- Pd₅B₂/Ge (111): r²SCAN with HSE06 band edges (remark: this method failed its lab check) electron barrier 0.61 eV, hole barrier 0.04 eV
- RuGa on Ga2AsSb(001): r²SCAN with HSE06 band edges (remark: this method failed its lab check) electron barrier 0.20 eV, hole barrier 0.21 eV
- CuAu(101) on Si3N4(0001) (β-silicon nitride structure): r²SCAN+rVV10 with HSE06 band edges electron barrier 3.74 eV
- MgTe (101̄0) [P6₃mc] contacted by Ag (111) [Fm3̄m]: r²SCAN+rVV10 with HSE06 band edges (remark: this method failed a lab check: a barrier's change between two metals on one substrate) electron barrier 1.51 eV, hole barrier 1.60 eV
- Pt (001) in contact with LaInO₃ (100) (orthorhombic perovskite type): r²SCAN+rVV10 with HSE06 band edges electron barrier 2.02 eV
- a-ZrO₂ on GaSb: r²SCAN with hybrid band edges (remark: a learned potential made the glass; this method failed its lab check) electron barrier 1.634 eV, hole barrier 3.298 eV
- Ga on AlP(110): r²SCAN with HSE06 band edges (remark: this method failed a lab check: a barrier's change between two contacts on one III–V crystal; this method failed a lab check: a barrier's change between two nitrides or other such compounds on Si or Ge) electron barrier 0.88 eV, hole barrier 1.38 eV
- Yb₃Si₅/In₂AsP (001): r²SCAN with HSE06 band edges (remark: this method failed a lab check: a barrier's change between two contacts on one III–V crystal; this method failed a lab check: a barrier's change between two nitrides or other such compounds on Si or Ge) electron barrier -0.43 eV, hole barrier 1.18 eV